DFT results

1. (111)-oriented C15 Mo2Zr surface (Fd-3m, #227), terminated by Zr over Mo: r²SCAN electron work function 3.41 eV
2. (10-10)-oriented Sc5Si3 surface (P63/mcm, #193), terminated by ScSi over Sc: r²SCAN electron work function 3.27 eV
3. Fe3Ge (Pm-3m), (221) surface: r2SCAN+rVV10 electron work function 4.37 eV
4. Ta2PtSe7 (C2/m), (100) surface, ending in Se over Se and Se: r2SCAN+rVV10 electron work function 5.22 eV
5. (001)-oriented Ga3Mg3Zn surface (C2/m, #12): GGA-PBEsol electron work function 4.00 eV
6. (01-18)-oriented Al2CuLi2 surface (R-3m, #166): r²SCAN electron work function 3.62 eV
7. (10-10)-oriented CoNbRu surface (P63/mmc, #194), 14.5 Å film: r²SCAN (remark: doubtful) electron work function 3.90 eV
8. (001)-oriented BaCuSbSn surface (Cmcm, #63), 12.0 Å film: GGA-PBEsol electron work function 3.57 eV
9. BaSr2Cu, (11-20) film, about 9 Å thick (on the ordered crystal's own axes), with K for the outermost Ba: HSE electron work function 2.39 eV
10. (0001)-oriented CuIrNi2Sc4 surface (R-3m, #166), terminated by Sc over Ni: r²SCAN electron work function 2.65 eV
11. (110)-oriented SiZr3 surface (P42/n, #86): r²SCAN electron work function 3.34 eV
12. (110)-oriented GaNb2Rh2Sb surface (I-42d, #122), terminated by GaNb2Rh2Sb over GaNb2Rh2Sb: r²SCAN electron work function 4.16 eV
13. (10-10)-oriented BiInSn surface (P63/mmc, #194): r2SCAN+rVV10 electron work function 4.04 eV
14. (101)-oriented AsCuZr4 surface (P4/mcc, #124), 6.2 Å film: r2SCAN+SOC electron work function 3.48 eV
15. TaMo2 (I4/mmm), (213) surface: r²SCAN electron work function 3.98 eV
16. ScMnPt2 (I4/mmm), (100) surface, 6.1 Å film: r²SCAN electron work function 4.04 eV
17. HfSc5Zn6, slab cut parallel to the (010) plane, about 14 Å thick ({110} on the underlying cubic axes), with Lu for the outermost Sc: vdW-DF electron work function 3.03 eV
18. (101)-oriented BGaTa4 surface (P4/mcc, #124), 9.6 Å film: r²SCAN electron work function 3.82 eV
19. Fe5Ni (Cmmm), (131) surface: r2SCAN+rVV10 electron work function 4.89 eV
20. (100)-oriented CrPtTi2 surface (P4/mmm, #123), terminated by half a layer of Ti over CrPt: r²SCAN electron work function 3.61 eV
21. (110)-oriented Hf4MoPd surface (P4/mmm, #123), 11.7 Å film: HSE electron work function 4.20 eV
22. (100)-oriented B3Mn4V surface (I4/mcm, #140): r²SCAN electron work function 4.01 eV
23. (101)-oriented CaMgSr2 surface (P4mm, #99), terminated by Ca over Sr: r²SCAN electron work function 2.83 eV
24. (110)-oriented Ga5Pd surface (I4/mcm, #140), terminated by 2 Ga over Ga: r²SCAN electron work function 4.31 eV